Computed values

Calculations on Ga$_2$Al$_2$P$_3$As (P3m1, #156) with GGA-PBEsol yield a unit cell volume of 167.1 Å³ and a number of formula units Z of 1.
Calculations on Cs3K3Te2SSe3 (R3) with SevenNet-0 (machine-learned potential) yield a unit cell volume (hexagonal axes) of 1546 Å³, a number of atoms in the cell of 36 and a volume per atom of 42.94 Å³.
With r²SCAN, we obtain for NbSi$_2$C$_3$ (P3m1, #156) a unit cell volume of 139.0 Å³ and a number of formula units Z of 2.
With GGA-PBE, we obtain for MgHg$_2$ZnO$_4$ (Pmmm, #47) a unit cell volume of 103.7 Å³, a number of formula units Z of 1 and a volume per atom of 12.97 Å³.
Calculations on InGaAlAs3 (P3m1) with PET-MAD-S 1.6 (machine-learned potential) yield a unit cell volume (6 atoms) of 148.0 Å³.
Calculations on Ba$_2$Ag$_2$CS (P$\bar{6}$m2, #187) with GGA-PBEsol yield a unit cell volume (Z = 1) of 138.0 Å³ and a volume per atom of 23.00 Å³.
With HSE, we obtain for Ru$_4$GeSi (P4/mmm, #123) a unit cell volume of 88.80 Å³ and a number of formula units Z of 1.
Calculations on Sc$_3$Ti$_5$N$_8$ (R$\bar{3}$m, #166) with r²SCAN yield a unit cell volume (hexagonal axes, Z = 3) of 483.8 Å³ and a volume per atom of 10.08 Å³.
With r²SCAN, we obtain for fluorite-type PtSn$_2$ a unit cell volume (12 atoms) of 273.2 Å³ and a volume per atom of 22.76 Å³.
Calculations on ordered Rb$_{0.75}$Na$_{0.25}$Pb (Cmcm, #63) with r²SCAN yield a unit cell volume (32 atoms) of 1340 Å³.
Calculations on HfVAl$_2$ (P4/mmm, #123) with r²SCAN yield a unit cell volume (4 atoms) of 65.28 Å³.
Calculations on F3 Li2 Rb1 (Immm, no. 71) with r2SCAN+SOC yield a unit cell volume (Z = 2) of 145.4 Å³ and a volume per atom of 12.12 Å³.
Calculations on Mg$_3$Al$_3$B$_{10}$O (R3m, #160) with r²SCAN yield a unit cell volume (hexagonal axes, 51 atoms) of 451.9 Å³ and a volume per atom of 8.860 Å³.
With HSE06+D3, we obtain for Sb$_2$Te$_3$ (Pnma, #62) a unit cell volume of 610.8 Å³ and a number of atoms in the cell of 20.
Calculations on Y$_5$Au$_2$In (I4/mcm, #140) with r²SCAN yield a unit cell volume of 862.4 Å³ and a number of atoms in the cell of 32.
With r2SCAN+D4, we obtain for Ti5Ir (Cmmm) a unit cell volume (Z = 2) of 193.4 Å³.